Computed values

compound & symmetry & functional & result \\
\hline
Na$_{2}$In$_{2}$GeSe$_{6}$ & Cc, no. 9 & LDA & unit cell volume (44 atoms) 1188 Å³; volume per atom 27.00 Å³ \\
Ba$_{2}$ZrNbO$_{6}$ & P4/mmm, no. 123 & PBE & unit cell volume 145.6 Å³; number of atoms in the cell 10 \\
CsCrS$_{2}$ & R$\bar{3}$m, no. 166 & PBE & unit cell volume (hexagonal axes, Z = 3) 279.2 Å³ \\
Sb$_{2}$Te$_{3}$ (antimony telluride) & R$\bar{3}$c, no. 167 & MACE-MPA-0 (machine-learned potential) & unit cell volume (hexagonal axes) 1073 Å³; number of atoms in the cell 30 \\